Calculated properties

We ran r2SCAN meta-GGA on Nb4CoGa (space group Pm) and found that its volume of the unit cell is 484.2 Å³ and its number of formula units Z is 5.
When Ba2ScInO5 (space group P4/nmm) is calculated with r2SCAN meta-GGA, the cell volume is 288.5 Å³, the number of atoms in the cell is 18 and the volume per atom is 16.03 Å³.
When FeCo3Ni2 (space group P2/m) is calculated with PET-OMat-S (machine-learned potential), the cell volume V (6 atoms) is 65.87 Å³.
When C4H6Te2 (space group Fdd2) is calculated with rVV10, the cell volume V is 1442 Å³ and the number of atoms in the cell is 96.
When LaZn2AlGe (space group Imm2) is calculated with PBEsol+D3(BJ), the volume of the unit cell (Z = 2) is 183.0 Å³.
When Rb2In2As2O (space group C2/m) is calculated with MACE-MPA-0+D3(BJ) (machine-learned potential), the volume of the unit cell is 371.9 Å³ and the number of formula units Z is 2.
When Cd2ZnSTe2 (space group Imm2) is calculated with PBE+D3, the cell volume is 352.6 Å³ and the number of atoms in the cell is 12.
We ran MACE-MPA-0 (machine-learned potential) on CoAgAl2 (space group P4mm) and found that its unit cell volume is 57.71 Å³, its number of atoms in the cell is 4 and its volume per atom is 14.43 Å³.
When In7AlP7As (space group Pm) is calculated with DFT (PBEsol), the unit cell volume (16 atoms) is 400.8 Å³.
We ran r2SCAN+SOC on Ta3Ti3In2 (space group I4mm) and found that its cell volume (16 atoms) is 294.0 Å³ and its volume per atom is 18.38 Å³.
We ran r2SCAN+rVV10 on lead titanate (space group R-3c) and found that its cell volume (hexagonal axes, 30 atoms) is 362.4 Å³ and its volume per atom is 12.08 Å³.
When Bi3Se2S2 (space group C2/m) is calculated with r2SCAN+rVV10, the cell volume is 411.0 Å³ and the number of atoms in the cell is 14.